According to PET-OMat-S (machine-learned potential), LiLuS₂ (space group R3̄m, No. 166) has a conventional cell volume (hexagonal axes, 12 atoms) of 233.7 Å³.
According to r²SCAN+rVV10, WOCl3 (space group Imm2) has a cell volume of 447.8 Å³ and a number of formula units Z of 4.
According to MACE-MPA-0 (machine-learned potential), H₂CdSiO₄ (space group Pm, No. 6) has a unit-cell volume (Z = 1) of 68.93 Å³.
At the PET-OMat-S (machine-learned potential) level, W3Rh (space group Fm-3m) shows a unit cell volume (16 atoms) of 252.8 Å³.
At the MACE-MPA-0+D3(BJ) (machine-learned potential) level, LuYAl₂O₆ (space group Imm2, No. 44) shows a cell volume V of 200.3 Å³ and a number of atoms in the cell of 20.
According to HSE06, Cd₅SSe₃Te (space group R3m, No. 160) has a cell volume (hexagonal axes) of 883.5 Å³ and a number of atoms in the cell of 30.
According to r2SCAN, BaAl₂O(BO₃)₂ (space group P2₁/m, No. 11) has a volume of the unit cell of 308.9 Å³ and a number of atoms in the cell of 24.
At the HSE06 level, CaLa₂Mn₆Rh₇O₂₄ (space group R3̄, No. 148) shows a cell volume (hexagonal axes) of 1290 Å³ and a number of atoms in the cell of 120.
At the PET-OMat-S (machine-learned potential) level, PbMg₂N₂ (space group P3̄m1, No. 164) shows a volume of the unit cell (5 atoms) of 74.56 Å³.
According to PBE, Cr₂Co₄Ta₂Si₇ (space group I4/mmm, No. 139) has a unit cell volume (60 atoms) of 749.4 Å³ and a volume per atom of 12.49 Å³.
At the PET-MAD-S 1.6 (machine-learned potential) level, Au₃BiTe₄ (space group I4/mmm, No. 139) shows a volume of the unit cell (Z = 2) of 425.9 Å³.
At the r2SCAN level, K3BAs2 (space group C2/c) shows a unit-cell volume (24 atoms) of 746.3 Å³ and a volume per atom of 31.09 Å³.